RbCrP2Se5S2 (C2); r2SCAN+rVV10; mean Bader basin volume (Rb) 29.3 Å³; mean Bader basin volume (Cr) 10.6 Å³; mean Bader basin volume (P) 13.6 Å³; mean Bader basin volume (Se) 32.0 Å³; mean Bader basin volume (S) 30.3 Å³
lanthanum iron nitride La2FeN2 (I4/mmm); r2SCAN meta-GGA; mean Bader basin volume (La) 20.4 Å³; mean Bader basin volume (Fe) 17.9 Å³; mean Bader basin volume (N) 14.7 Å³
potassium thallium cadmium bromide KTl2CdBr5 (Cmc21); r2SCAN+rVV10; mean Bader basin volume (K) 21.6 Å³; mean Bader basin volume (Tl) 32.8 Å³; mean Bader basin volume (Cd) 17.5 Å³; mean Bader basin volume (Br) 38.1 Å³
K2HfBr2Cl4 (C2/m); r2SCAN+rVV10; mean Bader basin volume (K) 22.2 Å³; mean Bader basin volume (Hf) 11.6 Å³; mean Bader basin volume (Br) 37.3 Å³; mean Bader basin volume (Cl) 32.1 Å³
LuBr2Cl (C2/m); r2SCAN+rVV10; mean Bader basin volume (Lu) 13.7 Å³; mean Bader basin volume (Br) 38.4 Å³; mean Bader basin volume (Cl) 33.3 Å³
nickel rhodium telluride Ni5RhTe12 (C2/m); r2SCAN+rVV10; mean Bader basin volume (Ni) 12.3 Å³; mean Bader basin volume (Rh) 17.7 Å³; mean Bader basin volume (Te) 29.0 Å³
Sc2Pt4InGe (Amm2); r2SCAN meta-GGA; mean Bader basin volume (Sc) 10.2 Å³; mean Bader basin volume (Pt) 22.2 Å³; mean Bader basin volume (In) 16.5 Å³; mean Bader basin volume (Ge) 14.6 Å³
(NH4)2Zn2P6O18·8H2O (P-1); r2SCAN+rVV10; mean Bader basin volume (N) 15.9 Å³; mean Bader basin volume (H) 2.0 Å³; mean Bader basin volume (Zn) 8.7 Å³; mean Bader basin volume (P) 2.9 Å³; mean Bader basin volume (O) 16.5 Å³
LaFe2B2 (I4/mmm); r2SCAN meta-GGA; mean Bader basin volume (La) 20.7 Å³; mean Bader basin volume (Fe) 11.3 Å³; mean Bader basin volume (B) 12.6 Å³
intermetallic Fe2CoRh (P4/mmm); r2SCAN meta-GGA; mean Bader basin volume (Fe) 10.7 Å³; mean Bader basin volume (Co) 12.1 Å³; mean Bader basin volume (Rh) 16.2 Å³
intermetallic CaPd5Bi2 (I4/mmm); r2SCAN meta-GGA; mean Bader basin volume (Ca) 12.4 Å³; mean Bader basin volume (Pd) 19.6 Å³; mean Bader basin volume (Bi) 21.8 Å³
intermetallic TmCu4Al8 (I4/mmm); r2SCAN meta-GGA; mean Bader basin volume (Tm) 16.0 Å³; mean Bader basin volume (Cu) 18.5 Å³; mean Bader basin volume (Al) 12.9 Å³
Y2PtAu (Pmc21); r2SCAN meta-GGA; mean Bader basin volume (Y) 15.7 Å³; mean Bader basin volume (Pt) 30.7 Å³; mean Bader basin volume (Au) 29.7 Å³
intermetallic CrRuIrAl (F-43m); r2SCAN meta-GGA; mean Bader basin volume (Cr) 9.1 Å³; mean Bader basin volume (Ru) 17.9 Å³; mean Bader basin volume (Ir) 21.8 Å³; mean Bader basin volume (Al) 4.7 Å³
intermetallic Y3Mg4Ag (P4/mmm); r2SCAN meta-GGA; mean Bader basin volume (Y) 23.5 Å³; mean Bader basin volume (Mg) 23.2 Å³; mean Bader basin volume (Ag) 38.6 Å³
intermetallic Ti5RhIr6 (Immm); r2SCAN meta-GGA; mean Bader basin volume (Ti) 8.6 Å³; mean Bader basin volume (Rh) 15.4 Å³; mean Bader basin volume (Ir) 19.6 Å³